Simulation summary

With GLLB-SC, we obtain for HfSiC2 in P6_3mc an electron band mass of 0.42 m_0.

With rVV10, we obtain for C5H5FAtN in P2_1/m (remark: doubtful) an electron band mass of 1.82 m_0.

With r²SCAN+rVV10, we obtain for Ba6Rh2AsI3 in C2/m an electron band mass of 1.50 m_0.

Calculations on Sr2Cu2ZnO2S2 in I4/mmm with r2SCAN yield an electron band mass of 0.24 m_0.

With WC, we obtain for Ca2SO in Pmma an electron band mass of 0.48 m_0.

With PBEsol, we obtain for CsSe3 in P-1 (at the lattice parameters of CsS3) an electron band mass of 0.69 m_0.

With r²SCAN+U+rVV10, we obtain for TlMoHBr6 in C2 an electron band mass of 20.00 m_0.

With r²SCAN+rVV10, we obtain for Sn2O3 in R-3 an electron band mass of 1.00 m_0.

Calculations on RbPbRhCl6 in P312 with r²SCAN+rVV10 yield an electron band mass of 4.50 m_0.

With r²SCAN+D3(BJ), we obtain for Mg6SeTe5 in R3 an electron band mass of 0.21 m_0.

Calculations on HgZn(AsO4)(OH) in Pnma with r2SCAN yield an electron band mass of 0.39 m_0.

With HISS, we obtain for a nanosheet of GeI2 in R-3m (2-layer) an electron band mass of 0.22 m_0.

With r²SCAN+U, we obtain for Sr2CoWO6 in P-1 an electron band mass of 2.20 m_0.

Calculations on LiSbSe2 in R-3m with MS0 yield an electron band mass of 0.20 m_0.

Calculations on In2Ga3P4As in Cm (6 GPa) with vdW-DF-cx (remark: doubtful) yield an electron band mass of 0.20 m_0.

With vdW-DF, we obtain for SrInBF6 in P1 an electron band mass of 0.92 m_0.